DFT results

Al3Cu2PdRhZn [P4mm, no. 99] by r²SCAN => magnetic moment 0.15 μB/formula unit
PrRu2B2 [Fddd] by r²SCAN (remark: 4f moments left out) => total spin moment 0.00 μB/formula unit
BC8N [Pm, no. 6] by r2SCAN+rVV10 => net moment per formula unit 0.03 μB
GeVN2F2 [Pm] by GGA-PBEsol (remark: another spin order may be lower) => net magnetic moment per f.u. 0.99 Bohr magnetons
S10Sn3Te2 [C2/m, no. 12] by r2SCAN+rVV10 => total spin moment 0.00 μB per formula unit
As2LaTi [P21/m, no. 11] by r2SCAN+rVV10 (remark: the magnetic order is undecided) => net magnetic moment 0.83 μB per formula unit
Ge4HfMn6Si2 [P6/mmm, no. 191] by GGA-PBE => magnetic moment 0.00 μB/formula unit
V2CrH6 [Immm] by GGA-PBEsol => total magnetic moment 0.00 μB per formula unit
Br4MgMnPb2S2 [P21/c, no. 14] by r2SCAN+U+rVV10 => magnetic moment 0.00 μB per formula unit
CoFe2Ir6 [P-31m, no. 162] by LDA (remark: another spin order may be lower) => magnetic moment 5.02 μB/formula unit
hexagonal FeTe [P63/mmc, no. 194] by GGA-PBEsol (remark: other calculations of this phase find no net moment) => magnetic moment 1.49 μB per formula unit
GeO6V2 [P-1, no. 2] by r2SCAN+U (remark: the magnetic order is undecided) => net magnetic moment per f.u. 2.00 Bohr magnetons
Al8Cu4Ni3 [Pm-3m, no. 221] by GGA-PBE => total magnetic moment 0.00 μB per formula unit
Ba2O2Pt [I4/mmm, no. 139] by r²SCAN => total spin moment 0.00 μB per formula unit
CoFe2Pd3 [P4/mmm, no. 123] by HSE12s => total magnetic moment 10.22 μB/formula unit
Ce2ZnBi4 [P-4m2] by r²SCAN (remark: the magnetic order is undecided) => net moment 0.00 μB/formula unit
Cr3SiSr [Pmmn, no. 59] by r²SCAN (remark: the magnetic order is undecided) => total spin moment 0.56 μB per formula unit
Ga2SSe [R3m, no. 160] by HSE06+D3 => total spin moment per formula unit 0.00 μB
B3LiO5 [Cmc21, no. 36] by r²SCAN => magnetic moment 0.00 μB per formula unit
H2La [P3m1, no. 156] by r2SCAN+rVV10 => magnetic moment 0.16 μB per formula unit
AsBeNa [P63/mmc, no. 194] by HSEsol => total magnetic moment per formula unit 0.00 μB
CdCl2-type I2Ni by BEEF-vdW (remark: in its own antiferromagnetic order) => total spin moment 0.00 μB/formula unit
Pd3Rb2Se4 [Fmmm, no. 69] by HSEsol => total magnetic moment 0.00 μB per formula unit
Lu3Ni3Bi4 [I-43d] by r²SCAN => magnetic moment 0.00 μB/formula unit
LiSrAuBiAs [P4/nmm] by GGA-PBE => total spin moment 0.00 μB per formula unit
BiNb4Rh4Sb3 [P-43m, no. 215] by r²SCAN (remark: another spin order may be lower) => net magnetic moment per f.u. 3.94 Bohr magnetons
CoLi2O4Rh [Pmc21, no. 26] by r2SCAN+U => magnetic moment per formula unit 0.00 μB
AsSSi2TaZr [P4/nmm, no. 129] by r²SCAN => total magnetic moment 0.00 μB per formula unit
Cs2Ba3GeCl4 [Cmmm] by HSEsol => total spin moment 0.00 μB/formula unit
In4Rb [I4/mmm, no. 139] by r²SCAN => total magnetic moment 0.00 μB per formula unit
BaF11FeTi2 [I4/m, no. 87] by r²SCAN (remark: another spin order may be lower) => magnetic moment 5.1 μB per formula unit
O5Sr2Ti2 [Imma, no. 74] by r²SCAN => net moment 1.0 μB/formula unit